DFT results

PBE+U gives ScCu2InO4 in C2/m a unit cell volume of 222.1 Å³ and a number of atoms in the cell of 16.
DFT-HSE06 gives Y3LuAl4 in Im-3m a unit cell volume (Z = 2) of 367.0 Å³ and a volume per atom of 22.94 Å³.